First-principles data

Crystal, Space group, Theory, Result
Mg₂LaScMn₄Al₂, C222, PET-OMat-S (machine-learned potential), volume of the conventional unit cell (Z = 2) 365.4 Å³
δ-Al3Ni2, P-3m1, vdW-DF2, unit cell volume 73.93 Å³; number of atoms in the cell 5
CoCu, C2/m, PBE, cell volume V 91.68 Å³; number of formula units Z 4
Ti₂VC₃, Immm, PBE, cell volume V (12 atoms) 117.3 Å³